Calculated properties

With PBEsol, we obtain for In2SbAs (P-4m2, no. 115) a conventional cell volume of 124.4 Å³, a number of atoms in the cell of 4 and a volume per atom of 31.10 Å³. Calculations on SrRuH8 (Ccce) with r2SCAN yield a cell volume V (40 atoms) of 370.4 Å³. Calculations on Cd4LaLi (Pmma, no. 51) with PBEsol yield a unit-cell volume of 266.4 Å³ and a number of formula units Z of 2. With PET-OMAD-S (machine-learned potential), we obtain for K2C4N4IBr (C2/m, no. 12) a conventional cell volume (24 atoms) of 605.7 Å³ and a volume per atom of 25.24 Å³.